* elpasolite LaNaCs₂F₆: r2SCAN + SOC valence spin splitting 0.00 meV, valence spin splitting coefficient α 0.00 eV Å, conduction spin splitting 0.00 meV, conduction spin splitting coefficient α 0.00 eV Å
* C₇H₈O₂S₂ (P2₁/c, No. 14): r2SCAN + SOC valence spin splitting 0.00 meV, valence spin splitting coefficient α 0.00 eV Å, conduction spin splitting 0.00 meV, conduction spin splitting coefficient α 0.00 eV Å
* CaCN2 (P21/c): r2SCAN + SOC valence spin splitting 0.00 meV, valence spin splitting coefficient α 0.00 eV Å, conduction spin splitting 0.00 meV, conduction spin splitting coefficient α 0.00 eV Å
* potassium palladium fluoride (K₂PdF₄) (C2/m, No. 12): r2SCAN + SOC valence spin splitting 0.00 meV, valence spin splitting coefficient α 0.00 eV Å, conduction spin splitting 0.00 meV, conduction spin splitting coefficient α 0.00 eV Å
* Rb₂SiBrCl₅ (I4mm, No. 107): r2SCAN + SOC valence spin splitting 0.00 meV, conduction spin splitting 0.00 meV
* rubidium magnesium scandium fluoride (RbMgScF₆) (Imma, No. 74): r2SCAN + SOC valence spin splitting 0.00 meV, valence spin splitting coefficient α 0.00 eV Å, conduction spin splitting 0.00 meV, conduction spin splitting coefficient α 0.00 eV Å
* potassium barium actinium oxide (KBa₂AcO₄) (P2/m, No. 10): r2SCAN + SOC valence spin splitting 0.00 meV, valence spin splitting coefficient α 0.00 eV Å, conduction spin splitting 0.00 meV, conduction spin splitting coefficient α 0.00 eV Å
* RbNF6 (R-3): r2SCAN + SOC valence spin splitting 0.00 meV, valence spin splitting coefficient α 0.00 eV Å, conduction spin splitting 0.00 meV, conduction spin splitting coefficient α 0.00 eV Å
* C16H6Cl2N4 (P21/c): r2SCAN + SOC valence spin splitting 0.00 meV, valence spin splitting coefficient α 0.00 eV Å, conduction spin splitting 0.00 meV, conduction spin splitting coefficient α 0.00 eV Å
* Y₂WO₁₂Se₃ (P1̄, No. 2): r2SCAN + SOC valence spin splitting 0.00 meV, valence spin splitting coefficient α 0.00 eV Å, conduction spin splitting 0.00 meV, conduction spin splitting coefficient α 0.00 eV Å
* C5H5N5O5 (C2/c): r2SCAN + SOC valence spin splitting 0.00 meV, valence spin splitting coefficient α 0.00 eV Å, conduction spin splitting 0.00 meV, conduction spin splitting coefficient α 0.00 eV Å
* Zn₂La₂SbAsO₂ (P4mm, No. 99): r2SCAN + SOC valence spin splitting 0.00 meV, conduction spin splitting 0.00 meV